First-principles data

| formula | space group | case | theory | remark | result |
|---|---|---|---|---|---|
| KNaNbOF5 | Pna21 | - | DFT-r2SCAN | - | largest shear thickness coupling k2 1.6 %; largest clamped film e31f 0.15 C/m²; largest harvesting figure 0.45 GPa |
| SnHgCuAgTe4 | I-4, no. 82 | p-type carriers | r²SCAN+SOC | The undoped crystal's own electrons and holes change the coefficient by 10 μV/K or more up to 10²⁰ per cm³ at 300 K, up to 10²⁰ at 600 K and up to 10²⁰ at 900 K, and the second set's often at heavier doping and lower temperature too. Those values, of which some even have their sign reversed, hang on the overlap, and on giving electrons and holes the same relaxation time. r2SCAN can close a real gap. HSE06 gives these bands a gap of 0.11 eV | highest power factor over relaxation time (with a coefficient of at least 100 microvolt per K, 900 K) 29 ×10¹⁰ W/(m K² s) |
| copper magnesium gallium sulfide CuMg2GaS4 | I-42m, no. 121 | - | DFT-HSE06 | - | theoretical least direct gap 2.98 eV; density 3.09 g/cm³; energy above competing phases 25 meV/atom |
| ThTi2O6 | C2/c | (31-1) surface, ending in 2 O over O | DFT-r2SCAN | - | filled surface states above valence top 0.13 eV; tensile surface stress averaged over directions 2.1 N/m |
| SnV2(PO4)3 | C2 | - | r²SCAN+U | - | hole mass (at 6° from the normal to the ab plane) 25 m_e |
| rhombohedral KYS2(0001)/InSe(0001) [P-6m2] heterostructure | - | - | r²SCAN+rVV10 with HSE06 band edges | - | valence offset (film less substrate) 1.10 eV; conduction offset (film less substrate) 3.25 eV |
| bismuth chromium oxide Bi6Cr2O15 | Ccc2, no. 37 | - | DFT-r2SCAN | - | elastic constant (C44) 14.9 GPa; elastic constant (C55) 17.3 GPa; elastic constant (C66) 26.5 GPa |
| AuCu2AsSe4 | I-42m, no. 121 | - | DFT-r2SCAN | - | field gradient Vzz (Cu) -1.54 ×10²¹ V/m²; field gradient's asymmetry (Cu) 0.00; quadrupole coupling size (Cu) 8.20 MHz; highest NQR line (Cu) 4.10 MHz; field gradient Vzz (As) 0.37 ×10²¹ V/m²; field gradient's asymmetry (As) 0.00 |